## orthorhombic Ca<sub>3</sub>Pd<sub>2</sub>Ga<sub>9</sub> in #71
r²SCAN results
ε<sub>2</sub>^inter(3 eV): 15
ε<sub>2</sub>^inter(5 eV): 6.7

## monoclinic FeSn(SeO<sub>3</sub>)<sub>2</sub> in #4
r2SCAN+U+rVV10 results
remark: the magnetic order is undecided
net magnetization: 0.00 μ_B/atom

## CsCu2Br3 in Cmcm, holes
HSE06+SOC results
Seebeck coefficient at 900 K and a carrier concentration of 1e+18 cm⁻³: 715 μV/K
Seebeck coefficient at 900 K and a carrier concentration of 1e+19 cm⁻³: 516 μV/K
Seebeck coefficient at 900 K and a carrier concentration of 1e+20 cm⁻³: 320 μV/K
Seebeck coefficient at 900 K and a carrier concentration of 1e+21 cm⁻³: 132 μV/K

## tetragonal AgHg<sub>2</sub>AlS<sub>4</sub> in #121
r²SCAN results
lowest optical-branch frequency at the BZ center (negative for an imaginary mode): 25.30 1/cm

## Mg4SnGe in P4/mmm
r²SCAN results
hole eff. mass (ab plane): 0.29 m0
m<sub>h</sub>* along c: 0.34 m0

## hexagonal Th<sub>2</sub>IrTe in #194
r2SCAN+rVV10 results
bulk modulus B<sub>0</sub>: 89 GPa

## orthorhombic GdOs<sub>2</sub>CP in #63
r²SCAN results
largest on-site spin moment (sphere-integrated): 6.97 Bohr magnetons

## monoclinic Ba<sub>2</sub>ZnSi<sub>2</sub>S<sub>7</sub> in #15, at 600 K
r2SCAN+rVV10 results
lattice thermal conductivity: 1.1 W/mK
κ<sub>L</sub> (isotopically pure): 1.1 W/mK
κ<sub>L</sub> at 100 nm grain size: 0.83 W/mK
thermal diffusivity of the lattice: 0.68 mm²/s
ρc_v: 1.59 MJ/(m³ K)
heat-capacity-weighted phonon–phonon linewidth in per cent of frequency: 5.0

## hexagonal SrY<sub>2</sub>O<sub>4</sub> in #174
DD-RSH-CAM with spin-orbit coupling results
calculated E<sub>g</sub>^dir − E<sub>g</sub> (DD-RSH-CAM): 0.01 eV

## RbGeBr2Cl in P4/mmm
r2SCAN+rVV10 results
Ge–Cl nearest-neighbor distance: 2.59 Å
Ge–Br nearest-neighbor distance: 2.73 Å
Rb–Br nearest-neighbor distance: 3.76 Å

## rhombohedral Pd<sub>3</sub>Se<sub>8</sub> in #148
r²SCAN results
Fermi-level density of states: 0.58 per eV per atom

## CsLiNbF6 in P312
r²SCAN results
volume: 18.4 Å^3/atom